Calculated properties

Within DFT-r2SCAN, Sr3Ba11 (Immm) is found to have a DOS(EF) of 0.81 per eV per atom. Sn2Ba (P6_3/mmc) was studied in DFT-r2SCAN, where its DOS(EF) equals 0.095 per eV per atom. Within DFT-r2SCAN, Rh4TmGe2 (Pnma) is found to have a DOS(EF) of 0.37 per eV per atom. ZrSc3Ge2C2 (P3m1) was studied in DFT-r2SCAN, where its DOS(EF) equals 0.21 per eV per atom. AlAgLa2 (P4/mmm) was studied in DFT-r2SCAN, where its DOS(EF) equals 0.81 per eV per atom. In2MnTi6 (P-62m) was studied in DFT-r2SCAN, where its DOS(EF) equals 0.34 per eV per atom. Zn2Au2Mg2Ca (R-3m) was studied in DFT-r2SCAN, where its DOS(EF) equals 0.41 per eV per atom. Within DFT-r2SCAN, Co8FeSc3 (R3m) is found to have a DOS(EF) of 0.99 per eV per atom. Within DFT-r2SCAN, AlAu3Nb12 (Pmmm) is found to have a DOS(EF) of 1.39 per eV per atom. Within DFT-r2SCAN, InPd7Si2 (I4/mmm) is found to have a DOS(EF) of 0.29 per eV per atom. Within r2SCAN+rVV10, Bi7Pd2Ba3 (Cmmm) is found to have a DOS(EF) of 0.57 per eV per atom. Within DFT-r2SCAN, Ca2PtZn4Ge3 (P-4m2) is found to have a DOS(EF) of 0.27 per eV per atom.